Task: estimate the PBE result for GaIn2ScO6 (P-6m2).
Answer: unit cell volume 125.8 Å³ and number of atoms in the cell 10

Q: What does PBE give for Si3CGe2 (Imm2)?
A: The unit cell volume (Z = 2) is 209.1 Å³ and the volume per atom is 17.42 Å³.

Task: estimate the PBE result for Al5Cu4Rh3 (Cmm2).
Answer: cell volume V (24 atoms) 337.7 Å³ and volume per atom 14.07 Å³

Q: What does SevenNet-0 (machine-learned potential) give for ordered Hf0.25Zr0.75Se2 (Cmmm) (remark: doubtful: it relaxed to a cell whose proportions differ from the given one's by over 8%)?
A: The volume of the unit cell (24 atoms) is 569.0 Å³ and the volume per atom is 23.71 Å³.

Task: estimate the r2SCAN+U result for MnAgO2 (C2/m).
Answer: conventional cell volume 197.6 Å³, number of atoms in the cell 16 and volume per atom 12.35 Å³

Task: estimate the r2SCAN result for NiMn3As2 (Pmc2_1).
Answer: conventional cell volume 178.8 Å³ and number of formula units Z 2

Task: estimate the r2SCAN result for Nd14Ti15O39S12 (Pmm2).
Answer: unit-cell volume (80 atoms) 1222 Å³ and volume per atom 15.27 Å³

Q: What does PBEsol give for NiNa2KO2 (I4/mmm)?
A: The volume of the conventional unit cell is 193.2 Å³ and the number of atoms in the cell is 12.

Q: What does PBEsol give for CV2 (Pbcn)?
A: The volume of the conventional unit cell is 127.3 Å³ and the number of formula units Z is 4.

Task: estimate the r2SCAN result for PdLi4H4 (I4/m).
Answer: cell volume V (18 atoms) 160.4 Å³

Q: What does r2SCAN give for Pt2KB (I4/mmm)?
A: The unit cell volume is 353.1 Å³, the number of atoms in the cell is 16 and the volume per atom is 22.07 Å³.

Task: estimate the PBE result for PbNi2Hf2Si (P-4m2).
Answer: cell volume V (Z = 1) 108.0 Å³